Computed values

At the r²SCAN+rVV10 level, Cd3SiO5 (P4/nmm) shows a density-of-states mass of the electrons of 0.28 mₑ, a density-of-states mass of the holes of 3.00 mₑ, an electrons' least distance to the next band, among the states near their edge of 3.28 eV, an electron mass in the lightest direction of 0.27 mₑ, an electron mass in the heaviest direction of 0.29 mₑ and a distance from the electrons' edge to the other spin's of 0.00 eV.
According to r²SCAN+rVV10, RbMgPO4·6H2O (Pmn21) has an energy above hull of 0.0 meV/atom, a cohesive energy of 4.07 eV/atom and a density of 2.25 g/cm³.
According to PBEsol, Bi2Mo3O12 (P2_1/c) has a formation energy of -1.8 eV per atom.
According to r²SCAN+U, LiMn2TiO6 (P1) has a nearest neighbours (Ti–O) of 1.84 Å, a nearest neighbours (Mn–O) of 1.85 Å and a nearest neighbours (Li–O) of 1.99 Å.
According to r2SCAN, Li2MnZrS4 (P2/m) has a hole mass (along b) of 0.64 m_e, a hole mass (along [101]) of 0.82 m_e and a hole mass (along [10−1]) of 6.3 m_e.
At the r2SCAN level, Ta2O5 (Cmcm) (temperature: 300 K) shows a lattice thermal conductivity within one 100 nm grain (a) of 8.7 W/(m K), a lattice thermal conductivity within one 100 nm grain (b) of 2.8 W/(m K) and a lattice thermal conductivity within one 100 nm grain (c) of 3.0 W/(m K).
At the r²SCAN+rVV10 level, RbNiUSe3 (Cmcm) shows a states at the Fermi level per eV per atom of its element (Ni 3d) of 0.59, a states at the Fermi level per eV per atom of its element (U 6d) of 0.10, a states at the Fermi level per eV per atom of its element (U 5f) of 1.03 and a states at the Fermi level per eV per atom of its element (Se 4p) of 0.075.
At the r²SCAN+U level, SrFe3(P2O7)2 (P2_1/c) shows a gap slope with pressure of -13.6 meV/GPa, a calculated gap slope with log volume of 1.29 eV, a calculated least direct gap slope with log volume of 1.40 eV, a log moment slope with log volume of 0.01 and a hydrostatic bulk modulus of 94.5 GPa.
At the r2SCAN level, Ag9ZnGa2 (P4/mmm) shows an electrons per atom (filled shells, Ga 4p) of 2.6 and a band centre from the Fermi level (filled shells, Ga 4p) of -3.37 eV.
At the r2SCAN level, ScPdGa (P6_3/mmc) shows a permittivity at 633 nm (ε1) of -2.2 and a permittivity at 633 nm (ε2) of 16.
At the r²SCAN+U level, orthorhombic Li2NiO2 (temperature: 300 K) shows a cubic forces at classical thermal displacements percent of harmonic of 17, a four phonon percent of heat carrying phonons scattering of 6 and a tunnelling percent of conductivity of 1.
At the r²SCAN shifted to the HSE06 gap level, KHS3 (P21) shows an onset of direct absorption at 1 per μm of 2.98 eV, a calculated onset above band gap of 0.14 eV, an onset of direct absorption at 10 per μm of 3.31 eV, a direct absorption at 589 nm of 0.00 per μm and an efficiency of an ideal solar cell 0.5 μm thick by direct absorption of 4.4 %.